Compound  Symmetry  Case  Theory  Remark  Result  measured
Bi₂Pd₆SbSr₃  P3̄m1  Sb(Bi)⁰, calculated in a cell of 36 atoms  DFT-LDA  -  electronic DOS in a window of about ±0.4 eV centered on the Fermi energy 0.346 states/eV per atom  -
Cs₂PSe₅  P1̄  -  r2SCAN+rVV10  -  elastic stiffness C45 -0.2 GPa; elastic stiffness C46 -1.1 GPa; elastic stiffness C56 -1.1 GPa  -
Ba2VF8  C2/m  -  r2SCAN+U  -  shortest V–F bond length 1.83 Å; shortest Ba–F bond length 2.64 Å  -
AlIn₃Mn₆Sn₂Zr  P6̄m2  spin-polarized, FM  r2SCAN meta-GGA  -  computed band gap E_g 0.0 eV  -
Hf3CSb  Cmcm  (130) surface  r2SCAN meta-GGA  -  specific surface energy 1.4 J/m2  -
CoRuSe₂  P4̄m2  -  r2SCAN+rVV10  -  DOS at E_F 0.36 per eV per atom  -
CdI2-type NiO₂  -  -  r2SCAN+U  -  ΔE_f -0.7 eV per atom  -
GaSbO4  Cmmm  -  r2SCAN meta-GGA  -  D_calc 6.56 g cm⁻³; decomposition energy (negative if stable) -99 meV atom⁻¹; cohesive energy (E_coh) 4.59 eV per atom  GaSbO4 (tetragonal, P42/mnm): density 6.57 g/cm³
As₃SiZn₂  Cm  -  DFT (PBEsol)  doubtful: it relaxed to a cell whose proportions differ from the given one's by over 8%  atomic volume 21 Å³ per atom  -
Ge₂La₆MgS₁₄  P3  holes in the valence band  r2SCAN + SOC  -  thermoelectric power at 900 K and a carrier density of 1e+18 cm⁻³ 676 μV/K; thermoelectric power at 900 K and a carrier density of 1e+19 cm⁻³ 478 μV/K; thermoelectric power at 900 K and a carrier density of 1e+20 cm⁻³ 286 μV/K; thermoelectric power at 900 K and a carrier density of 1e+21 cm⁻³ 122 μV/K  -
Sc8CN3  R-3m  -  r2SCAN meta-GGA  -  V_zz(C) 0.76 ×10²¹ V/m²; C quadrupolar asymmetry parameter η_Q 0.00; V_zz(N) 0.82 ×10²¹ V/m²; N quadrupolar asymmetry parameter η_Q 0.76; magnitude of the N quadrupole coupling constant 0.403 MHz; N NQR frequency ν_NQR (highest line) 0.379 MHz  -
B₂Co₅Mg₂Mo  P4/mbm  -  r2SCAN meta-GGA  -  shortest Co–B bond length 2.03 Å; shortest Mo–Co bond length 2.50 Å; shortest Mg–B bond length 2.56 Å  -
IrRh₃V₁₂  Pmmm  -  r2SCAN meta-GGA  -  lightness (L*) 85; CIELAB a* (+ red, − green) 1; CIELAB b* 3; chroma C* 4  -
Be₂F₇K₂Li  P4̄2₁m  -  HSE06 hybrid DFT  -  computed band gap E_g 9.5 eV  -
tetragonal AlInAs₂(001) [zincblende (100)]/cubic SrO(100) interface  -  -  r2SCAN+rVV10  -  ideal work of separation (W_sep) 0.824 J/m2; shortest film–substrate distance 2.19 Å; interface dipole (ID) 2.35 eV  -
Cu3MgFe2O8  R-3m  at 600 K  r2SCAN+U  metallic, and in good metals electrons carry most of the heat; the lattice part leaves out scattering by electrons, so may be too high  lattice thermal conductivity along the a axis within a single 100 nm grain 3.9 W/(m·K); intragranular κ_lat along the b axis (grain size 100 nm) 3.9 W/(m·K); lattice thermal conductivity κ_L of an individual 100 nm crystallite along the c axis 4.3 W/(m·K)  -